| Compound | Symmetry | Functional | Result |
|---|---|---|---|
| Zn7HgS4Se4 | P3m1, no. 156 | Stillinger-Weber (force field) | conventional cell volume 350.7 Å³; number of formula units Z 1 |
| Pd3Ta | Pmmn, no. 59 | HISS | unit cell volume 120.5 Å³; number of atoms in the cell 8 |
| zinc-blende beryllium polonide | - | r2SCAN+rVV10 | unit cell volume (8 atoms) 199.8 Å³; volume per atom 24.98 Å³ |
| simple cubic bismuth | Pm-3m, no. 221 | PET-MAD-S 1.6 (machine-learned potential) | cell volume (1 atom) 34.45 Å³ |
| SnPb2Mg2S5 | R3m, no. 160 | HSE06 hybrid DFT | unit cell volume (hexagonal axes, Z = 3) 676.3 Å³ |
| PtTiSSe3 | P3m1, no. 156 | PBE+D3(BJ) | unit cell volume (6 atoms) 120.8 Å³ |
| WTaHf | Imma, no. 74 | r2SCAN+SOC | cell volume V 227.1 Å³; number of formula units Z 4 |
| Al3PtNi | P-3m1, no. 164 | r2SCAN meta-GGA | unit cell volume 148.0 Å³; number of atoms in the cell 10 |
| WNb | P4/mmm, no. 123 | DFT (PBEsol) | unit cell volume 33.65 Å³; number of atoms in the cell 2 |
| wurtzite gallium arsenide | P63mc, no. 186 | r2SCAN meta-GGA | volume of the unit cell (Z = 2) 91.12 Å³ |
| AlBiSc2O6 | R3, no. 146 | MACE-MPA-0 (machine-learned potential) | unit cell volume (hexagonal axes, 30 atoms) 368.0 Å³ |
| Pd4Ni2Mg3Sb3 | Imm2, no. 44 | DFT (PBEsol) | unit cell volume (24 atoms) 384.4 Å³ |